First-principles data

Mg4In2O6(O2) (P-1) / DFT (r2SCAN) / energy of formation -2.3 eV/atom
Ni2IrO5 (P-1) / hybrid DFT (HSE06) / energy of formation -1.0 eV/atom
Cu2HgSnSeS3 (Cm) / DFT (r2SCAN) / energy of formation -0.4 eV/atom
La2MgTiO6 (P21/c) / DFT (r2SCAN) / energy of formation -3.6 eV/atom
Mo2SnS6 (P-3m1) / DFT-LDA (remark: doubtful: it includes the strain energy of another functional's geometry) / energy of formation -0.6 eV/atom
Ir2PdSi2 (P4/mbm) / rMS-RPBEl (remark: doubtful: it includes the strain energy of another functional's geometry) / energy of formation -0.5 eV/atom
CdZn3S4 (Cm) / DFT (r2SCAN) / energy of formation -0.9 eV/atom
CaZnGa2 (Cmcm) / DFT (r2SCAN) / energy of formation -0.4 eV/atom